Ca2RhRuO6 [P21/c] by r²SCAN => mean Bader charge (Ca) 1.60 e, mean Bader charge (Rh) 1.45 e, mean Bader charge (Ru) 2.02 e, mean Bader charge (O) -1.11 e
ordered HfS$_{1.5}$Se$_{0.5}$ [Pm, No. 6], under biaxial strain of -2.25% in the (100) plane, other dimensions fixed by HSE06+D3 => theoretical band gap 1.17 eV